DFT results

At the vdW-DF2 level, the molybdenum fluoride MoF$_{5}$ (space group C2/m, monoclinic) shows a unit cell volume of 715.2 Å³ and a number of formula units Z of 8.

According to r2SCAN, the scandium ruthenium silicide Sc$_{6}$Ru$_{5}$Si (space group Cmmm, orthorhombic) has a unit cell volume of 394.8 Å³ and a number of formula units Z of 2.

At the r2SCAN level, the sodium gold germanide Na$_{3}$AuGe$_{4}$ (space group Pmmn, orthorhombic) shows a unit cell volume (Z = 2) of 385.8 Å³.

At the r²SCAN+SOC level, intermetallic BaSrPdMg (space group R3m, rhombohedral) shows a unit cell volume (hexagonal axes, Z = 3) of 462.3 Å³.

According to PET-MAD-S 1.6 (machine-learned potential), intermetallic Ru$_{4}$PdGa$_{5}$ (space group P4/mmm, tetragonal) has a unit cell volume of 136.4 Å³ and a number of formula units Z of 1.

According to PBE, vacancy-ordered double perovskite Cs$_{2}$TeCl$_{6}$ has a unit cell volume of 1248 Å³, a number of atoms in the cell of 36 and a volume per atom of 34.66 Å³.

According to r²SCAN+rVV10, the magnesium cadmium sulfide MgCdS$_{2}$ (space group P2$_{1}$/c, monoclinic) has a unit cell volume of 346.7 Å³ and a number of atoms in the cell of 16.

At the PBEsol level, rock-salt KCl shows a unit cell volume of 241.0 Å³, a number of formula units Z of 4 and a volume per atom of 30.13 Å³.

At the B3LYP level, Cs$_{2}$ZnGe$_{3}$Te$_{8}$ (space group P2$_{1}$2$_{1}$2$_{1}$, orthorhombic) (remark: it relaxed far from the starting structure) shows a unit cell volume (Z = 4) of 2524 Å³.

According to PBE, intermetallic Fe$_{2}$CoPt (space group Pmm2, orthorhombic) has a unit cell volume (12 atoms) of 153.0 Å³ and a volume per atom of 12.75 Å³.

According to TM, CaGaPO (space group P3m1, trigonal) has a unit cell volume of 70.92 Å³ and a number of atoms in the cell of 4.

According to PBEsol, the lutetium tin lead oxide Lu$_{4}$Sn$_{3}$PbO$_{14}$ (space group R$\bar{3}$m, rhombohedral) has a unit cell volume (hexagonal axes) of 836.2 Å³ and a number of formula units Z of 3.

According to r2SCAN, HfZrTi$_{2}$Mn$_{2}$Ru$_{2}$ (space group P$\bar{4}$m2, tetragonal) (remark: doubtful) has a unit cell volume (8 atoms) of 123.2 Å³.

According to r²SCAN+rVV10, RaBaSiS$_{4}$ (space group Pnma, orthorhombic) has a unit cell volume (Z = 4) of 753.8 Å³.

According to PET-OMAD-S (machine-learned potential), intermetallic Mo$_{4}$IrRh$_{3}$ (space group I4/mmm, tetragonal) has a unit cell volume of 229.1 Å³ and a number of formula units Z of 2.

At the PET-OMat-S (machine-learned potential) level, Ni3Si4 (space group C2/m) shows a unit cell volume of 182.5 Å³ and a number of formula units Z of 2.

At the r2SCAN level, SiO$_{2}$ (space group I4$_{1}$/amd, tetragonal) shows a unit cell volume of 102.6 Å³, a number of atoms in the cell of 12 and a volume per atom of 8.546 Å³.

At the r²SCAN+rVV10 level, 1T-Nb$_{2}$CS$_{2}$ (space group P$\bar{3}$m1, trigonal) shows a unit cell volume of 80.45 Å³, a number of atoms in the cell of 5 and a volume per atom of 16.09 Å³.

According to r2SCAN, RbCdInCl6 (space group P312) has a unit cell volume of 283.7 Å³ and a number of formula units Z of 1.

At the PBEsol level, the silver gold bromide Ag$_{2}$AuBr$_{3}$ (space group P$\bar{3}$m1, trigonal) shows a unit cell volume (Z = 1) of 136.6 Å³.

At the r2SCAN level, Cs$_{8}$Hf$_{2}$Zr$_{2}$Ti$_{11}$GeO$_{35}$Te (space group P1, triclinic) shows a unit cell volume (Z = 1) of 1101 Å³.

At the r2SCAN level, the iron tantalum nitride FeTa$_{3}$N$_{6}$ (space group Cm, monoclinic) shows a unit cell volume (Z = 2) of 278.6 Å³.

According to r²SCAN+U, 1T-Li$_{2}$NiO$_{2}$ has a unit cell volume (5 atoms) of 41.55 Å³ and a volume per atom of 8.310 Å³.

According to PET-OMat-S (machine-learned potential), the cobalt silver aluminum arsenide CoAgAlAs (space group Pm, monoclinic) has a unit cell volume (8 atoms) of 125.3 Å³ and a volume per atom of 15.66 Å³.

According to rev-vdW-DF2, NaLa$_{2}$BiSeS (space group P$\bar{3}$m1, trigonal) has a unit cell volume (12 atoms) of 357.0 Å³.

At the HSE06 level, the tantalum nitride TaN (space group Pm$\bar{3}$m, cubic) shows a unit cell volume of 75.13 Å³ and a number of formula units Z of 3.

According to PBEsol, cubic PbTiO3 (space group Pm-3m) has a unit cell volume (5 atoms) of 60.20 Å³.

At the r2SCAN level, intermetallic Er$_{7}$Tl (space group Fm$\bar{3}$m, cubic) shows a unit cell volume (32 atoms) of 942.1 Å³ and a volume per atom of 29.44 Å³.

According to PBE+D3(BJ), CdHgSe2 (space group Pmn21) has a unit cell volume (8 atoms) of 232.1 Å³.

According to PBEsol, intermetallic IrPtCuGa (space group F$\bar{4}$3m, cubic) has a unit cell volume of 215.0 Å³ and a number of formula units Z of 4.

According to PBE, intermetallic Mg$_{2}$AgAu (space group P4/mmm, tetragonal) has a unit cell volume of 72.90 Å³, a number of atoms in the cell of 4 and a volume per atom of 18.22 Å³.

At the r2SCAN level, BaSr$_{2}$Au$_{3}$Zn$_{6}$Ga$_{3}$ (space group Fmm2, orthorhombic) shows a unit cell volume of 1273 Å³ and a number of formula units Z of 4.